Calculations on Si₈W (I4/mmm, no. 139) with r2SCAN yield a N(E) within ~0.2 eV of E_F of 0.325 states/eV per atom. With r2SCAN shifted to the HSE06 gap, we obtain for BiF₆NaRb (P3̄1c, no. 163) a direct absorption coefficient at 589 nm of 0.00 per μm. Calculations on AgCuF₆Pt (P4₂nm, no. 102) with r2SCAN+U yield a calculated smallest valence-to-conduction band separation at the same k-point of 1.16 eV, a calculated E_g^SOC of 1.15 eV and a calculated lowest direct bandgap including spin-orbit interaction of 1.18 eV. With r2SCAN, we obtain for Au₅CaPd₆ (Immm, no. 71) an ω_p of 4.62 eV, an rms Fermi velocity ⟨v_F²⟩^(1/2) of 7.12 ×10⁵ m/s, an interconnect figure of merit ρλ of 17.2 ×10⁻¹⁶ Ω m², a smallest principal plasma frequency of 4.24 eV, a max. plasma freq. of 5.14 eV and a product of resistivity and electron mean free path along the most favourable axis of 14.1 ×10⁻¹⁶ Ω m². With r2SCAN, we obtain for RhSi₃Sr (I4mm, no. 107) a 450 nm reflectance of 46 %, a 550 nm reflectance of 53 %, a 633 nm reflectance of 65 % and a 650 nm reflectance of 66 %. With r2SCAN, we obtain for chalcopyrite CdSiAs2 (I-42d) a high-frequency dielectric constant ε_∞ (r2SCAN) of 11.38. As measured, it has an electronic permittivity of 11.6 (in the basal plane). Calculations on CrCsF₆Ti (C2, no. 5) with r2SCAN+U yield a net magnetic moment μ of 0.56 Bohr magnetons per atom. Calculations on AlInO₄Zn (Cmcm, no. 63) with r2SCAN yield a V/N of 11.5 A^3/atom. With PET-MAD-S 1.6 (machine-learned potential), we obtain for BaAsF (Cmcm) (-1% biaxial strain in the (001) plane) a lowest ω_opt(Γ) (< 0 if imaginary) of 75.85 cm⁻¹. Calculations on GaO₁₂P₂STa (Cc, no. 9) with r2SCAN yield a V/N of 13.5 A^3/atom. Calculations on CdMgTlZr (Pmmm, no. 47) with r2SCAN yield an electric field gradient V_zz at Mg of 1.52 ×10²¹ V/m², a η_Q(Mg) of 0.45, a Mg NQCC (absolute value) of 7.33 MHz, a max. NQR freq. (Mg) of 2.12 MHz, an electric field gradient V_zz at Zr of -1.24 ×10²¹ V/m² and a η_Q(Zr) of 0.65. Calculations on BaNiZn₃ (Cmcm, no. 63) with r2SCAN yield an ε_2^inter(3 eV) of 11 and an ε_2^inter(5 eV) of 4.5. With r2SCAN, we obtain for H₄Na₄PdPt (P4/mmm, no. 123) an ω_p of 1.51 eV, an rms Fermi velocity ⟨v_F²⟩^(1/2) of 4.55 ×10⁵ m/s, an interconnect figure of merit ρλ of 106 ×10⁻¹⁶ Ω m², a smallest principal plasma frequency of 0.50 eV, a max. plasma freq. of 1.81 eV and a product of resistivity and electron mean free path along the most favourable axis of 74.3 ×10⁻¹⁶ Ω m². With BLYP, we obtain for CeSn (I4₁/amd, no. 141) (remark: doubtful: it includes the strain energy of another functional's geometry) a formation enthalpy of -0.39 eV/atom. With r2SCAN, we obtain for Ca₃In₄Y (Im3̄m, no. 229) a net magnetic moment μ of 0.00 Bohr magnetons per atom. Calculations on Al₂O₇Si₂ (Fdd2, no. 43) with HSE06 yield a calculated band gap of 7.01 eV.